{"compound": "Br3LiNa2", "space_group": "C2/m", "method": "r2SCAN+rVV10", "cell volume V (24 atoms) [Å³]": 571.4}
{"compound": "HfS2Se4Sn2", "space_group": "Cm", "method": "SevenNet-l3i5+D3(BJ) (machine-learned potential)", "unit cell volume (Z = 2) [Å³]": 440.1, "volume per atom [Å³]": 24.45}